| crystal | space group | system | method | remark | ΔEf [eV] |
|---|---|---|---|---|---|
| MoSi7C8 | I-4m2 | C_{Si}⁰ defect (site 2 of 2), pure-element reservoirs, 32-atom supercell | hybrid DFT (HSE06) | doubtful: it includes the strain energy of another functional's geometry | 4.72 |
| Sc3Sb2Te | P63/mmc | neutral Te-on-Sc antisite (next to 6 Sb), 48-atom cell, from the pure elements | DFT-PBEsol | - | 4.52 |
| SrNb6O16 | Amm2 | V_{O}⁰ defect, Wyck. 4d, frac. coords [0, 0.19, 0.59], O-rich regime | DFT (r2SCAN) | Another defect let the crystal relax to a form that is 4 meV per atom lower, so the crystal is unstable at 0 K, and these numbers are for the undistorted form | 3.60 |
| BaO6Br2 | C2/c | V_{Br}⁰ defect, pure-element reservoirs, 36-atom supercell | DFT (r2SCAN) | - | 1.20 |
| V2W10N13 | I4/mmm | v_{N}⁰ defect, N-rich limit | DFT (r2SCAN) | - | 1.59 |
| Cd3Zn7Cl16 | P21/m | neutral Cd vacancy, Cd-rich | r2SCAN+rVV10 | - | 0.57 |
| LaIrIn | P-62m | neutral In vacancy, In-rich | DFT (r2SCAN) | - | 1.83 |
| γ-Ca2SiO4 | - | V_{Si}⁰ defect, Si-rich limit | DFT (r2SCAN) | - | 13.38 |
| ordered In0.5Al0.5As | R3m | V_{As}⁰ defect, 3a site (0, 0, 0.62), As-rich conditions | r2SCAN+rVV10 | - | 2.84 |
| YB | R-3m | V_{Y}⁰ defect, B-rich limit, 28-atom supercell | r2SCAN+D3(BJ)-ATM | - | 1.83 |
| Ag2F5 | P-1 | V_{F}⁰ defect, 2i site at (0.47, 0.57, 0.88), F-rich conditions | DFT (r2SCAN) | - | 1.70 |
| Li2CrCl4 | C2/c | O_{i}⁰ defect, pure-element reservoirs, 28-atom supercell | TPSS | not the ground state; doubtful: it includes the strain energy of another functional's geometry | -0.82 |
| Y3Sc3In2N8 | Pm | V_{In}⁰ defect (site 2 of 2), pure-element reservoirs, 32-atom supercell | PET-OMat-S (machine-learned potential) | - | 4.55 |
| MgIn5Se8 | I-4m2 | C_{i}⁰ defect, pure-element reservoirs, 28-atom supercell | DFT (r2SCAN) | - | 3.80 |
| Nb3MoCo8 | P3m1 | V_{Nb}⁰ defect (next to 12 Co, 1 Mo and 3 Nb), pure-element reservoirs, 36-atom supercell | r2SCAN+rVV10 | doubtful: it includes the strain energy of another functional's geometry | 2.76 |
| Se2S | P21 | V_{S}⁰ defect, S-rich limit, 48-atom supercell | r2SCAN+D4+SOC | doubtful: it includes the strain energy of another functional's geometry | 1.19 |
| Ba2GeO2Te2 | P21/m | V_{Te}⁰ defect (site 1 of 2), pure-element reservoirs, 28-atom supercell | r2SCAN+rVV10 | - | 1.57 |
| B2 FeCo | Pm-3m | neutral Co vacancy, Co-rich | DFT (r2SCAN) | - | 2.01 |
| Rb2TeO4 | I4/mmm | neutral Ar interstitial, 35-atom cell, from the pure elements | MS-B86bl | doubtful: it includes the strain energy of another functional's geometry | 4.13 |
| CdHg3ZnS5 | Cm | neutral S vacancy (site 3 of 5), 30-atom cell, from the pure elements | hybrid DFT (HSE06) | doubtful: it includes the strain energy of another functional's geometry | 1.56 |
| Y6Si2PTe3 | C2/m | C_{i}⁰ defect, pure-element reservoirs, 36-atom supercell | DFT-PBEsol | - | 2.28 |
| TeO3 | P6322 | V_{O}⁰ defect, O-rich limit, 48-atom supercell | DFT (r2SCAN) | - | 2.08 |
| BaSr2CaSe4 | P2/m | neutral Se vacancy (next to 2 Ba, 1 Ca and 3 Sr), 32-atom cell, from the pure elements | DFT-PBEsol | - | 4.45 |
| TiSn3S6Se2 | P-3m1 | S_{i}⁰ defect, pure-element reservoirs, 36-atom supercell | r2SCAN-L | doubtful: it includes the strain energy of another functional's geometry | 1.67 |
| SrPdIn4 | Cmcm | V_{Pd}⁰ defect, Pd-rich limit | DFT (r2SCAN) | - | 1.71 |
| Pt2Pd13 | P-1 | V_{Pd}⁰ defect (site 6 of 7), Pd-rich limit, 30-atom supercell | r2SCAN+rVV10 | - | 1.33 |
| V2Rh9Al | P4/mmm | v_{V}⁰ defect, pure-element reservoirs, 48-atom supercell | DFT-PBEsol | doubtful | 3.94 |
| Sr2MgGa3Sn4 | C222 | V_{Sn}⁰ defect (site 3 of 3), pure-element reservoirs, 30-atom supercell | hybrid DFT (HSE06) | doubtful: it includes the strain energy of another functional's geometry | 0.63 |
| ordered HgS0.5Se0.25Te0.25 | Pmm2 | Hg_{Te}⁰ defect, pure-element reservoirs, 32-atom supercell | DFT (r2SCAN) | - | 0.95 |
| PbSnSTe | P-1 | H_{i}⁰ defect, pure-element reservoirs, 32-atom supercell | DFT-PBEsol | doubtful | 0.92 |
| MgSc2InN | P4/mmm | H_{i}⁰ defect, pure-element reservoirs, 30-atom supercell | BEEF-vdW | doubtful: it includes the strain energy of another functional's geometry | 0.33 |
| Hf3TaNb3C7 | Cm | neutral C vacancy (site 7 of 7), 42-atom cell, from the pure elements | SevenNet-0 (machine-learned potential) | - | 0.47 |